We ran r²SCAN on L12 Pd$_3$Fe (Pm$\bar{3}$m, cubic) and found that its near-Fermi-level density of states (DOS, window half-width ≈ 0.4 eV) is 0.729 states/eV per atom, its DOS spin polarization near E$_F$ is -48.82 % and its maximum site-projected spin moment is 3.487 μB. Measurements on it find an ordered moment of 2.7 μB (Cu3Au type, for Fe). We ran SevenNet-l3i5 (machine-learned potential) on Ba2CrTeO6 (Fm-3m) and found that its volume is 14.0 Å³ per atom. We ran r²SCAN on a neutral interstitial B atom in Y$_6$C$_3$Se$_2$ (C2/m, monoclinic) (33-atom supercell) and found that its near-Fermi-level density of states (DOS, window half-width ≈ 0.4 eV) is 0.393 states/eV per atom. When RbNiO$_6$I (P312, trigonal) (at 4.5 GPa) is calculated with LDA, the volume is 14.0 Å³ per atom.